{"compound": "HgBe4Te4S", "space_group": "R3m", "method": "DFT (r2SCAN)", "cell volume (hexagonal axes) [Å³]": 696.0, "number of atoms in the cell": 30, "volume per atom [Å³]": 23.20}
{"compound": "GaAl6As7", "space_group": "R3m", "method": "GFN1-xTB (tight binding)", "unit cell volume (hexagonal axes, 42 atoms) [Å³]": 924.5, "volume per atom [Å³]": 22.01}
{"compound": "MgNb2Ir3", "space_group": "P4/mmm", "method": "mBEEF", "volume of the unit cell [Å³]": 91.25, "number of atoms in the cell": 6}
{"compound": "AgAlS2", "space_group": "P3m1", "method": "PET-MAD-S 1.6 (machine-learned potential)", "unit-cell volume [Å³]": 73.58, "number of atoms in the cell": 4}
{"compound": "wurtzite-stannite Cu2CdSiSe4", "method": "r2SCAN+rVV10", "unit cell volume (Z = 2) [Å³]": 353.6}
{"compound": "ScZr2N3", "space_group": "P-3m1", "method": "hybrid DFT (HSE06)", "cell volume V [Å³]": 70.03, "number of atoms in the cell": 6}
{"compound": "NaPt3O6", "space_group": "Cmmm", "method": "DFT (r2SCAN)", "volume of the unit cell (Z = 2) [Å³]": 231.2}
{"compound": "Na6SiTe", "space_group": "Pmmm", "method": "PET-MAD-S 1.6 (machine-learned potential)", "cell volume (Z = 1) [Å³]": 296.8}
{"compound": "Ge4S5Se3", "space_group": "Cm", "method": "DFT-PBEsol", "volume of the unit cell [Å³]": 484.9, "number of atoms in the cell": 24}
{"compound": "Rb5Ni4O9", "space_group": "Imm2", "method": "DFT (r2SCAN)", "unit cell volume [Å³]": 733.0, "number of atoms in the cell": 36}
{"compound": "antiferrodistortive strontium titanate", "method": "AM05+U", "unit cell volume [Å³]": 240.6, "number of atoms in the cell": 20}
{"compound": "In2AlAs3", "space_group": "P-3m1", "method": "DFT-PBEsol", "conventional cell volume (Z = 1) [Å³]": 126.3}
{"compound": "LaPdIrGe2", "space_group": "I-4m2", "method": "N12", "cell volume V (10 atoms) [Å³]": 184.2}
{"compound": "NiAl2", "space_group": "P-3m1", "method": "PET-MAD-S 1.6 (machine-learned potential)", "cell volume (Z = 1) [Å³]": 40.45}
{"compound": "SnSSe", "space_group": "I41md", "method": "DFT (LDA)", "unit cell volume (Z = 8) [Å³]": 577.6}
{"compound": "HfZrNi2GaSb", "space_group": "Fdd2", "method": "DFT-PBEsol", "volume of the conventional unit cell [Å³]": 839.0, "number of formula units Z": 8}
{"compound": "Ba2FeIO6", "space_group": "Fm-3m", "method": "DFT (r2SCAN)", "unit-cell volume [Å³]": 563.6, "number of atoms in the cell": 40}
{"compound": "HgAu2O4", "space_group": "I41/a", "method": "DFT (r2SCAN)", "unit cell volume (28 atoms) [Å³]": 370.7}
{"compound": "RbMgAsCl6", "space_group": "P312", "method": "sX-LDA", "unit cell volume (9 atoms) [Å³]": 248.7}
{"compound": "Ni3Si4", "space_group": "C2/m", "method": "MACE-MPA-0 (machine-learned potential)", "volume of the conventional unit cell (14 atoms) [Å³]": 180.4}
{"compound": "Mg3Zn5O8", "space_group": "Pm", "method": "DFT-PBE", "unit-cell volume [Å³]": 205.9, "number of atoms in the cell": 16}
{"compound": "Hf3ZrO8", "space_group": "Amm2", "method": "DFT-PBEsol", "cell volume [Å³]": 260.8, "number of atoms in the cell": 24}
{"compound": "bismuth oxyiodide", "space_group": "Pnma", "method": "CHGNet 0.3.0+D3(BJ) (machine-learned potential)", "unit cell volume [Å³]": 293.9, "number of formula units Z": 4}
{"compound": "RhSn2", "space_group": "Pnma", "method": "MACE-MPA-0 (machine-learned potential)", "unit cell volume [Å³]": 246.0, "number of formula units Z": 4, "volume per atom [Å³]": 20.50}
{"compound": "KTlMnSnI6", "space_group": "R3", "method": "hybrid DFT (HSE06)", "volume of the unit cell (hexagonal axes, 30 atoms) [Å³]": 1251, "volume per atom [Å³]": 41.70}
{"compound": "cubic K2SnBr6", "space_group": "Fm-3m", "method": "DFT-PBEsol", "volume of the conventional unit cell [Å³]": 1167, "number of formula units Z": 4, "volume per atom [Å³]": 32.43}
{"compound": "YAuZn2Ga", "space_group": "I-4m2", "method": "DFT (LDA)", "unit-cell volume [Å³]": 175.5, "number of formula units Z": 2}
{"compound": "YIn6GaN8", "space_group": "P3m1", "method": "DFT (r2SCAN)", "unit-cell volume [Å³]": 246.3, "number of formula units Z": 1, "volume per atom [Å³]": 15.39}
{"compound": "Cd2SeTe", "space_group": "P-4m2", "method": "bond-order (force field)", "unit cell volume [Å³]": 122.5, "number of formula units Z": 1, "volume per atom [Å³]": 30.63}
{"compound": "K2BaSiSe4", "space_group": "I-42m", "method": "hybrid DFT (HSE06)", "volume of the unit cell [Å³]": 544.2, "number of formula units Z": 2}
{"compound": "BaSr2Mg", "space_group": "P4mm", "method": "PET-OMAD-S (machine-learned potential)", "cell volume [Å³]": 182.3, "number of formula units Z": 1, "volume per atom [Å³]": 45.58}
{"compound": "Na2(N3)F", "space_group": "C2/m", "method": "DFT (r2SCAN)", "unit cell volume [Å³]": 311.3, "number of formula units Z": 4}